First-principles data

crystal	symmetry	theory	result
potassium indium bismuth iodide K2InBiI6	R3, #146	DFT (r2SCAN)	volume of the unit cell (hexagonal axes) 1422 Å³; number of formula units Z 3
lanthanum bismuth manganese oxide LaBi3Mn8O20	Pm, #6	r2SCAN+U	unit cell volume 376.3 Å³; number of atoms in the cell 32
AlSeCl7	P1	MACE-MPA-0+D3(BJ) (machine-learned potential)	unit cell volume 512.9 Å³; number of formula units Z 2
tantalum telluride TaTe2	P-62c, #190	r2SCAN+rVV10	unit-cell volume (42 atoms) 1207 Å³
Janus SnSSe	P3m1, #156	DFT (LDA)	conventional cell volume (Z = 1) 69.07 Å³; volume per atom 23.02 Å³
manganese gallium boride Mn3GaB	Pm-3m, #221	DFT (r2SCAN)	volume of the conventional unit cell (Z = 1) 66.00 Å³
H2Se4O9	P1, #1	r2SCAN+rVV10	cell volume V 206.8 Å³; number of formula units Z 1
In4AlP3As2	Imm2	DFT (r2SCAN)	volume of the conventional unit cell (20 atoms) 511.9 Å³
MnCs2Po2S6	P63/mcm, #193	r2SCAN+rVV10	volume of the unit cell (22 atoms) 654.7 Å³
C5Br8F4N2O	C2/c, #15	rVV10	unit-cell volume (Z = 4) 1553 Å³
Hf3Pd intermetallic	Pm-3n, #223	DFT (r2SCAN)	unit cell volume (8 atoms) 157.1 Å³
Mn3Ni2Zn intermetallic	P-3m1, #164	DFT (r2SCAN)	unit cell volume 77.34 Å³; number of formula units Z 1; volume per atom 12.89 Å³
NiPtCd2Al8 intermetallic	P2/m, #10	DFT (PBEsol)	unit-cell volume (12 atoms) 216.6 Å³; volume per atom 18.05 Å³
EuOs4Sb12	Im-3	PBE+U	volume of the unit cell (Z = 2) 841.2 Å³
bismuth titanium oxide Bi2Ti4O11	C2/c, #15	r2SCAN+U	unit cell volume 839.8 Å³; number of atoms in the cell 68
indium niobium oxide In2NbO5	Cm, #8	DFT (r2SCAN)	unit-cell volume 876.2 Å³; number of atoms in the cell 64